Calculated properties

KTlAgCl3 in P21/m
functional: r2SCAN+rVV10 shifted to the HSE06 gap
n (λ = 589 nm, E at 25° to a): 1.88
index of refraction for b-polarized light (589 nm): 1.89
principal refractive index at 589 nm (axis inclined 19° to c): 1.91

ordered Ba₀.₇₅Sr₀.₂₅I₂ in I4/mmm
functional: derived from diffusion Monte Carlo on cohesion (with LDA's fixed nodes) and from the RPA on formation and cohesion (on r2SCAN's orbitals)
RPA underestimation of the cohesive energy: 0.18 eV per atom

C₈H₈Cu₂N₈ in P2₁/c
functional: r2SCAN+rVV10
shortest C–H bond length: 1.08 angstrom
shortest C–N bond length: 1.17 angstrom
shortest Cu–C bond length: 1.85 angstrom

In3 Pd12 Ta1 in P4/mmm
functional: DFT-r2SCAN
optical absorption per unit volume of a small spherical particle in water between 400 and 700 nm: 13 μm²/μm³
optical absorption per unit volume of a small spherical particle in water between 700 and 1350 nm: 3.2 μm²/μm³

hexagonal Sb2Te in P-3m1
functional: r2SCAN+rVV10
remark: metallic, and in good metals electrons carry most of the heat
Pugh's ratio B/G: 1.53
longitudinal elastic wave velocity (vl): 3.21 km/s
shear wave velocity: 1.90 km/s
Debye-averaged speed of sound: 2.10 km/s
Debye temperature θD: 198 K
minimum phonon thermal conductivity: 0.39 W/(m K)

MgCdO2 in R-3m, holes
functional: r2SCAN with spin–orbit coupling
thermoelectric power at 900 K and a carrier density of 1e+18 cm⁻³: 894 uV/K
thermoelectric power at 900 K and a carrier density of 1e+19 cm⁻³: 696 uV/K
thermoelectric power at 900 K and a carrier density of 1e+20 cm⁻³: 497 uV/K
thermoelectric power at 900 K and a carrier density of 1e+21 cm⁻³: 299 uV/K

Al1 Eu2 Pt4 Si3 in P-4m2
functional: DFT-r2SCAN
average Bader volume of Eu: 17.8 Å³
average Bader volume of Pt: 24.9 Å³
average Bader volume of Al: 6.6 Å³
average Bader volume of Si: 12.9 Å³

PdInSb in Fmmm
functional: DFT-PBEsol
DOS within ~0.2 eV of EF: 0.358 states/eV per atom
directionally averaged bare plasma frequency: 5.839 eV
ρ × λ (directional average): 12.72 10⁻¹⁶ Ω m²

V4O7 in P-1
functional: r2SCAN+U
square root of the per-axis mean-square displacement (MSD) of V at 298 K: 0.060 angstrom
square root of the per-axis mean-square displacement (MSD) of O at 298 K: 0.071 angstrom

zinc indium sulfide (ZnIn₂S₄) in R3m, 2D slab, 2L
functional: HSE06+D3(BJ)
remark: doubtful: the k-points may have missed a band edge, or a crossing of bands
surface ionisation energy: 3.62 eV

C1 Sn2 in I-4m2
functional: DFT (LDA)
DOS within ~0.4 eV of EF: 0.339 states/eV per atom
Γ-point frequency of the computational cell's topmost phonon branch: 644.7 cm^-1

Mo1 Nb2 Ti6 in P-3m1
functional: DFT-r2SCAN
average volume per atom: 17.1 Å³/atom